Computed values

C11H23FeN2SSi2 in P-1 by r2SCAN+rVV10 => net magnetization 0.0 μB/atom
Co1 In4 Sr1 in #51 by DFT (r2SCAN) => Sr 4d projected DOS at the Fermi level (states/eV per Sr atom) 0.22, Co 3d projected DOS at the Fermi level (states/eV per Co atom) 0.57, In 5s projected DOS at the Fermi level (states/eV per In atom) 0.027, In 5p projected DOS at the Fermi level (states/eV per In atom) 0.19
Bi2 Ce1 Cs3 S6 in #12 by r2SCAN+rVV10 => Ce-projected spin moment magnitude from a calculation with spin-orbit coupling 0.99 μB, total spin magnetic moment with spin-orbit coupling 0.99 μB per formula unit
Al2 Ba2 Ca1 F14 Mg1 in #15, 600 K by DFT (r2SCAN) => a-axis κph within one 100 nm crystallite 0.93 W/mK, κL ∥ b (within one 100 nm grain) 1.2 W/mK, single-grain lattice thermal conductivity κl (c axis, 100 nm grain) 1.1 W/mK
uranium beryllide (UBe13) in #226 by DFT (r2SCAN) => volume-specific absorption cross-section σ_abs/V of a small sphere in H₂O (400–700 nm) 14 μm²/μm³, volume-specific absorption cross-section σ_abs/V of a small sphere in H₂O (700–1350 nm) 7.2 μm²/μm³
ordered CuIn0.5Ga0.5Se2 in #121 by DFT (r2SCAN) => bulk modulus 66 GPa
F8 Rb1 Ru1 Tl2 in #10 by r2SCAN shifted to the HSE06 gap => theoretical excess of the optical onset over the energy gap 0.02 eV, direct absorption edge (α = 10 μm⁻¹) 1.29 eV, direct absorption coefficient at 589 nm 8.0 per μm, theoretical maximum power conversion efficiency of a 0.5 μm thick solar cell from direct absorption 28.0 %
Sr5MgAg2 in I4/mcm by DFT (r2SCAN) => daylight transmittance of a 10 nm film 56 %, energy width ΔE of the hyperbolic window 0.00 eV, average interband dielectric loss factor ε″ over the 800–2500 nm band 34